DFT-r2SCAN gives Mn6Ga2N [P4/mmm, tetragonal] a net spin moment of 0.84 Bohr magnetons per atom.
r²SCAN+rVV10 predicts that Ba3BiN2 [Cmcm, orthorhombic] has a net spin moment of 0.00 Bohr magnetons per atom.
r²SCAN+rVV10 gives ZrCo2In [Immm] a net spin moment of 0.29 Bohr magnetons per atom.
r²SCAN+U+rVV10 gives VOBrCl [C2, monoclinic] a net spin moment of 0.00 Bohr magnetons per atom.